Computed values

* orthorhombic NbMoCo<sub>5</sub>Al (space group Amm2): hybrid DFT (HSE06) cell volume (Z = 2) 188.2 Å³
* orthorhombic Mg<sub>4</sub>Ni<sub>2</sub>MnO<sub>8</sub> (space group Pmmn): r2SCAN+U cell volume (Z = 2) 292.2 Å³
* monoclinic Ni<sub>2</sub>Cu<sub>3</sub> (space group C2/m): EAM (force field) unit cell volume (10 atoms) 115.7 Å³
* cubic NiIrZn<sub>2</sub> (space group Fm-3m): DFT (r2SCAN) cell volume V (Z = 4) 202.9 Å³, volume per atom 12.68 Å³
* PbCuAsS3 (space group Pmn21): DFT (PBE) volume of the unit cell (Z = 4) 573.6 Å³, volume per atom 23.90 Å³
* monoclinic TaSnS<sub>3</sub>Se (space group Pm): r2SCAN+D3(BJ) cell volume (6 atoms) 137.7 Å³
* C12H14CuF3O2 (space group P-1): r2SCAN+rVV10 unit cell volume 602.2 Å³, number of formula units Z 2
* zinc-blende CdS: PET-OMat-S (machine-learned potential) conventional cell volume (8 atoms) 209.2 Å³
* orthorhombic Na<sub>2</sub>Be<sub>2</sub>AsP (space group Imma): DFT (PBEsol) conventional cell volume (24 atoms) 391.6 Å³
* tetragonal K<sub>2</sub>AlGaSe<sub>4</sub> (space group I-4): DFT (PBEsol) volume of the conventional unit cell 450.6 Å³, number of atoms in the cell 16
* cubic Co<sub>3</sub>Al<sub>3</sub>Si<sub>4</sub> (space group Im-3m): DFT (r2SCAN) unit cell volume 519.2 Å³, number of formula units Z 4, volume per atom 12.98 Å³
* antiperovskite Lu<sub>3</sub>AlC: DFT (r2SCAN) volume of the unit cell (5 atoms) 104.9 Å³
* rhombohedral CmZrO<sub>4</sub> (space group R-3m): DFT (r2SCAN) volume of the conventional unit cell (hexagonal axes, 18 atoms) 216.7 Å³, volume per atom 12.04 Å³
* hexagonal TiAu<sub>2</sub>Ga (space group P6<sub>3</sub>/mmc): DFT (PBEsol) unit-cell volume (8 atoms) 136.6 Å³
* trigonal Sc<sub>2</sub>MgHf<sub>2</sub> (space group P-3m1): DFT (r2SCAN) unit cell volume (5 atoms) 117.3 Å³
* Cu3SbSe3 (space group Pnma): DFT (LDA) unit cell volume (Z = 4) 540.4 Å³, volume per atom 19.30 Å³
* monoclinic InSnIBr<sub>4</sub> (space group C2/m): r2SCAN+rVV10 unit cell volume (28 atoms) 1121 Å³
* tetragonal Au<sub>2</sub>InGaSe<sub>4</sub> (space group I-42m): DFT (LDA) volume of the conventional unit cell 400.0 Å³, number of formula units Z 2, volume per atom 25.00 Å³
* AlB2-type ZrB<sub>2</sub>: DFT (r2SCAN) unit cell volume 30.84 Å³, number of atoms in the cell 3
* C15 NbCr<sub>2</sub> (space group Fd-3m): DFT (LDA) volume of the conventional unit cell 315.9 Å³, number of formula units Z 8
* PdRb4SbCl12 (space group P4/mmm): r2SCAN+rVV10 cell volume V 487.6 Å³, number of atoms in the cell 18
* Zr3Ga (space group Pmmn): PET-OMAD-S (machine-learned potential) unit cell volume 161.0 Å³, number of formula units Z 2
* trigonal PbCdTe<sub>2</sub> (space group P3m1): vdW-DF3-opt1 conventional cell volume 265.8 Å³, number of atoms in the cell 8
* tetragonal Pd<sub>4</sub>Pt<sub>4</sub>Ag (space group I4/mmm): hybrid DFT (HSE06) volume of the conventional unit cell 274.0 Å³, number of atoms in the cell 18
* orthorhombic Nb<sub>2</sub>Ru<sub>5</sub>Ni (space group Pmmm): PET-OMat-S (machine-learned potential) cell volume V 115.5 Å³, number of formula units Z 1, volume per atom 14.44 Å³
* trigonal LiIrTl<sub>2</sub>H<sub>6</sub> (space group P-3m1): DFT (r2SCAN) cell volume (Z = 1) 133.9 Å³
* tetragonal LuPt<sub>5</sub>P (space group P4/mmm): DFT (r2SCAN) unit-cell volume 112.2 Å³, number of formula units Z 1
* trigonal SrTa<sub>2</sub>O<sub>6</sub> (space group P-31m): DFT (r2SCAN) volume of the conventional unit cell 129.8 Å³, number of formula units Z 1
* orthorhombic BaSr<sub>2</sub>O<sub>3</sub> (space group Immm): DFT (r2SCAN) cell volume V 233.6 Å³, number of atoms in the cell 12, volume per atom 19.46 Å³
* Sc6O5N (space group C2/m): DFT (r2SCAN) unit cell volume 265.4 Å³, number of formula units Z 2
* orthorhombic Zr<sub>2</sub>TiSiO<sub>8</sub> (space group Cmm2): rigid-ion Morse (force field) conventional cell volume 265.3 Å³, number of formula units Z 2, volume per atom 11.05 Å³
* high-temperature cubic Ni<sub>3</sub>Sn: DFT (r2SCAN) unit-cell volume 201.8 Å³, number of formula units Z 4